DFT results

| crystal | space group | system | functional | remark | result |
|---|---|---|---|---|---|
| NbNi₃Se₅ | C2/m | - | r2SCAN+rVV10 | - | cell volume per atom 18 Å3/atom |
| TiTa₃Si₂ (131) surface | F222 | - | DFT (r2SCAN) | - | surface energy 2.7 J/m² |
| Cu₂Nb₈O₂₁ | C2/m | - | DFT (r2SCAN) | - | formation energy -2.6 eV atom⁻¹ |
| Cu₁₅ZnAl₄ | P4/mmm | - | DFT (r2SCAN) | - | K_0 151 GPa |
| Ni₅Ru | Pmmn | - | DFT (r2SCAN) | - | Ru local moment 1.55 Bohr magnetons |
| PdPt₃Ge₄ | Pm | - | DFT (r2SCAN) | - | spectral reflectance R(λ) at 450 nm 52 %; spectral reflectance R(λ) at 550 nm 53 %; spectral reflectance R(λ) at 633 nm 50 %; spectral reflectance R(λ) at 650 nm 50 % |
| Ga27As25N2 | P1 | - | DFT (r2SCAN) | - | average QTAIM atomic volume of Ga 16.0 Å3; average QTAIM atomic volume of As 28.2 Å3; average QTAIM atomic volume of N 16.2 Å3 |
| ordered Al₀.₅Ga₀.₅In₃N₃As | Cm | - | SG4 | doubtful: it includes the strain energy of another functional's geometry | formation energy 0.0 eV atom⁻¹ |
| Fe₃PtNi₂ (110) surface | P4/mmm | thickness t = 5.5 Å | hybrid DFT (HSE06) | - | theoretical bandgap energy 0.0 eV |
| CsSrTlCl₆ | P312 | - | r2SCAN+D4 | - | mean high-frequency relative permittivity 2.568; n_∞ (orientational average) 1.603; double refraction (n_e − n_o) -0.068 |
| Ag2InBS4 | I-4 | Sn on In's site, in the growth that favours it most | r2SCAN with HSE06 band edges | further charges may be stable | energy of defect formation with the Fermi level at the gap centre 0.55 eV |
| ordered Ga₀.₈₇₅Al₀.₁₂₅As | F-43m | Si_Ga defect, 4a position (0, 0, 0), optimal growth conditions for forming this defect | r2SCAN with HSE06 band edges | further charges may be stable | energy of defect formation with the Fermi level at the gap centre 0.36 eV |